Calculated properties

When ZrTi₂Mo (P4/mmm) is calculated with LAK, the unit cell volume is 76.14 Å³ and the number of formula units Z is 1.
When GeSiO4 (C2221) is calculated with GGA-PBEsol, the unit cell volume is 351.4 Å³ and the number of formula units Z is 4.
We ran r²SCAN on AgTeF₆ (Fm3̄m) and found that its unit cell volume is 635.9 Å³ and its number of atoms in the cell is 32.
We ran r²SCAN on C15 ZrZn₂ (Fd3̄m) and found that its unit cell volume is 397.7 Å³ and its number of atoms in the cell is 24.
When Cs₆PtTe₂ (Immm) is calculated with GGA-PBE, the unit cell volume is 1005 Å³, the number of atoms in the cell is 18 and the volume per atom is 55.85 Å³.
When KSiBO₄ (P6₃) is calculated with r²SCAN, the unit cell volume (Z = 2) is 163.1 Å³.
When BiScO4 (P2/c) is calculated with r²SCAN, the unit cell volume is 151.6 Å³, the number of formula units Z is 2 and the volume per atom is 12.63 Å³.
When HfCCl₈ (P1̄) is calculated with r²SCAN+rVV10, the unit cell volume is 525.2 Å³ and the number of formula units Z is 2.